Calculated properties

* amorphous tungsten-oxygen (25 at.% W and 75 at.% O), Re(W), mean over sites: HSE06 hybrid DFT (remark: this method failed its lab check; a learned potential made the glass) trap level Et − Ev (0/+) 2.58 eV, trap depth Ec − Et (0/+) 1.19 eV, trap level Et − Ev (−/0) 3.30 eV, trap depth Ec − Et (−/0) 0.47 eV
* SiTe2 (space group Fdd2): r2SCAN meta-GGA compression modulus 14 GPa
* LiMn₄O₈ (space group P2₁2₁2₁), at 600 K: r²SCAN+U heat-carrier mean free path (median) 45 nm, median group speed of heat-conducting phonon modes 4.0 km s⁻¹, median relaxation time τ of the heat carriers 11 ps
* AcNpN₃ (space group R3̄c), V(Np)⁰, Np-rich: r2SCAN meta-GGA formation energy E_f 9.22 eV
* CaAu₂In₂ (space group P2₁/m): r2SCAN meta-GGA per-atom electron population of the occupied Au(5d) states 9.7, occupied Au 5d band center relative to the Fermi level -5.08 eV, per-atom electron population of the occupied In(5s) states 1.4, occupied In 5s band center relative to the Fermi level -5.82 eV, per-atom electron population of the occupied In(5p) states 2.4, occupied In 5p band center relative to the Fermi level -3.15 eV
* MnP₃O₉ (manganese(III) metaphosphate) (space group Cc): r²SCAN+U electron density-of-states effective mass 8.7 m₀, effective conduction band density of states (300 K) 6.4e+20 cm^-3, separation between the lowest conduction band and the next one of the same spin 0.00 eV, separation between Ec↑ and Ec↓ 2.23 eV, effective mass of a hole (m*h) 6.7 m₀, effective hole mass for density of states calculations 5.2 m₀
* Sr2MgAg3As4 (space group P-4m2): r2SCAN meta-GGA ε′(633 nm) 9.9, dielectric loss factor ε″ at 633 nm wavelength 5.3
* Lu₄SnC₂Bi (space group P6̄m2), on the lattice of Lu4SnC2Sb: r2SCAN meta-GGA frequency of the lowest Γ-point optical mode (negative values denote imaginary frequencies) 41.32 cm-1
* Ba6P2N (space group P21/c): r²SCAN+rVV10 average Bader volume per Ba atom 35.2 Å³, average Bader volume per P atom 41.8 Å³, average Bader volume per N atom 19.1 Å³
* Sc₃NiIr (space group Pmmn): r2SCAN meta-GGA shortest Ni–Ir distance 2.45 Å, shortest Sc–Ni distance 2.60 Å
* Ba2V2O5 (space group P4/mmm): r²SCAN+U Ba 5d PDOS at EF (states/eV/Ba atom) 0.075, V 3d PDOS at EF (states/eV/V atom) 0.83, O 2p PDOS at EF (states/eV/O atom) 0.13
* FeSn2V3(PO4)6 (space group P1): r²SCAN+U electric field gradient (EFG) Vzz at iron nuclei 1.82 ×10²¹ V/m², ηQ(Fe) 0.26
* TlMgF₅ (space group C2/c): r²SCAN with spin–orbit coupling valence-band spin splitting 0.00 meV, valence-band spin-splitting coefficient α 0.00 eV Å, conduction band spin-splitting energy 0.00 meV, conduction band spin splitting parameter αc 0.00 eV Å
* K₃FeCl₅ (space group I422): r²SCAN+U+rVV10 electric field gradient (EFG) Vzz at iron nuclei 18.8 ×10²¹ V/m², ηQ(Fe) 0.31
* TaIrGa (space group P6̄2m): r2SCAN meta-GGA lightness (L*) 78, a* (CIELAB colour) -2, yellowness (b*) -2, colour coordinate C* (CIELAB) 3
* NaBaAlH₆ (space group F4̄3m): DFT (PBEsol) stiffness matrix element C44 21.66 GPa, polycrystalline Poisson's ratio ν (Hill average) 0.229, polycrystalline P-wave velocity 4.636 km s⁻¹, shear sound speed (polycrystalline) 2.749 km s⁻¹, ΘD (elastic) 395.0 K